Computed values

Within DFT (r2SCAN), Sn3Ta4O13 (R3) is found to have an energy above the lowest-energy combination of other phases of 2 meV per atom.

Within r2SCAN with HSE06 band edges, the C_O defect in TiBaO3 (C2221) (crystallographic site 8c, frac. coords. [0.0, 0.16, 0.92]) is found to have a PL FWHM (300 K, hole capture, initial charge +2) of 0.69 eV.

Sc2BC2 (I4/mmm) ((001) in-plane biaxial strain of +1.5%, no out-of-plane cell relaxation) was studied in WC, where its DOS within ~0.2 eV of EF equals 0.381 states/eV per atom.

Ir2O5 (C2/c) was studied in DFT (r2SCAN), where its C11 equals 433 GPa, its C12 equals 121 GPa, its C13 equals 80.5 GPa, its C22 equals 274 GPa, its C23 equals 166 GPa and its C33 equals 292 GPa.